Simulation summary

## thallium manganese nickel fluoride (Tl2MnNiF7) (Imma, no. 74)
PBE+U results
cell volume (44 atoms): 701.8 Å³
volume per atom: 15.95 Å³

## iron gallium carbide (Fe2GaC) (C2/m, no. 12)
PBEsol results
remark: not the ground state; doubtful: it relaxed to a cell whose proportions differ from the given one's by over 8%
cell volume: 82.34 Å³
number of formula units Z: 2

## La4S2TeSeH4 (C2/m)
PET-OMAD-S (machine-learned potential) results
cell volume (24 atoms): 455.1 Å³
volume per atom: 18.96 Å³

## InGeTe (R-3m)
LDA results
cell volume (hexagonal axes): 537.7 Å³
number of formula units Z: 6

## rhombohedral Sb2Te3 (R-3m)
optB88-vdW results
cell volume (hexagonal axes, Z = 3): 510.5 Å³

## AgSb2TeSe3 (R-3m, no. 166)
r2SCAN+rVV10 results
cell volume (hexagonal axes): 1200 Å³
number of atoms in the cell: 42
volume per atom: 28.58 Å³

## tin silicide (SnSi5) (P2/m, no. 10)
PBE results
cell volume (Z = 2): 271.0 Å³

## Zr-Pd-Al compound ZrPd2Al5 (I4/mmm, no. 139)
r2SCAN results
cell volume (16 atoms): 252.3 Å³

## Ti-Hf-Sn compound Ti2HfSn (Cmcm, no. 63)
r2SCAN+SOC results
cell volume: 304.3 Å³
number of atoms in the cell: 16

## Hg2Mg3S4Se (R3m, no. 160)
r2SCAN results
cell volume (hexagonal axes): 740.5 Å³
number of atoms in the cell: 30

## Sr-Mg-La compound Sr4MgLa (Amm2, no. 38)
SevenNet-l3i5 (machine-learned potential) results
cell volume (12 atoms): 538.4 Å³
volume per atom: 44.87 Å³

## gallium fluoride (Ga2F3) (C2/m, no. 12)
PBEsol results
cell volume (20 atoms): 284.7 Å³

## rutile TiO2 (P4_2/mnm, no. 136)
rigid-ion Morse (force field) results
cell volume (6 atoms): 62.80 Å³
volume per atom: 10.47 Å³

## HgCd3STe3 (Amm2)
Stillinger-Weber (force field) results
cell volume (16 atoms): 503.5 Å³

## NdHSe (P4/nmm, no. 129)
r2SCAN+rVV10 results
cell volume (6 atoms): 110.7 Å³

## strontium aluminum oxide (Sr12Al14O33) (I-4, no. 82)
r2SCAN results
cell volume (118 atoms): 1869 Å³